First-principles data

When GaAu6Cu2 (P42/mnm, tetragonal) is calculated with r2SCAN, the L* value is 84, the colour parameter a* is 10, the CIELAB b* is 13 and the metric chroma C*ab is 16.
When Zn2Ag4MgSr (R-3m, rhombohedral) is calculated with r2SCAN, the L* value is 92, the colour parameter a* is -8, the CIELAB b* is 24 and the metric chroma C*ab is 26.
We ran r2SCAN on Ag3Y4 (I4/mmm, tetragonal) and found that its L* value is 74, its colour parameter a* is 2, its CIELAB b* is -4 and its metric chroma C*ab is 4.
We ran r2SCAN on Ni2Sc2Si (Immm, orthorhombic) and found that its L* value is 74, its colour parameter a* is 5, its CIELAB b* is -1 and its metric chroma C*ab is 5.